Simulation summary

Within r²SCAN, Ga₂Co₃Mo (#123) is found to have a volume-normalized absorption cross section of a small nanosphere in water (400–700 nm) of 12 μm²/μm³ and a volume-normalized absorption cross section of a small nanosphere in water (700–1350 nm) of 4.9 μm²/μm³.
SnInPt (#216) was studied in r²SCAN, where its volume-normalized absorption cross section of a small nanosphere in water (400–700 nm) equals 16 μm²/μm³ and its volume-normalized absorption cross section of a small nanosphere in water (700–1350 nm) equals 6.4 μm²/μm³.
Within r²SCAN, Co2FeGa (P4/mmm) is found to have a volume-normalized absorption cross section of a small nanosphere in water (400–700 nm) of 10 μm²/μm³ and a volume-normalized absorption cross section of a small nanosphere in water (700–1350 nm) of 4.2 μm²/μm³.
Within r2SCAN+rVV10, La5As4S (Immm) is found to have a volume-normalized absorption cross section of a small nanosphere in water (400–700 nm) of 10 μm²/μm³ and a volume-normalized absorption cross section of a small nanosphere in water (700–1350 nm) of 3.1 μm²/μm³.
Within r²SCAN, Sn₂AlInBa₃ (#44) is found to have a volume-normalized absorption cross section of a small nanosphere in water (400–700 nm) of 14 μm²/μm³ and a volume-normalized absorption cross section of a small nanosphere in water (700–1350 nm) of 4.3 μm²/μm³.
Within r²SCAN, SmPd2Si (Pnma) is found to have a volume-normalized absorption cross section of a small nanosphere in water (400–700 nm) of 17 μm²/μm³ and a volume-normalized absorption cross section of a small nanosphere in water (700–1350 nm) of 4.7 μm²/μm³.
InZn₅Hf₆ (#71) was studied in r²SCAN, where its volume-normalized absorption cross section of a small nanosphere in water (400–700 nm) equals 15 μm²/μm³ and its volume-normalized absorption cross section of a small nanosphere in water (700–1350 nm) equals 5.0 μm²/μm³.
Ga₉Rh₂Sc₃ (#71) was studied in r²SCAN, where its volume-normalized absorption cross section of a small nanosphere in water (400–700 nm) equals 12 μm²/μm³ and its volume-normalized absorption cross section of a small nanosphere in water (700–1350 nm) equals 3.6 μm²/μm³.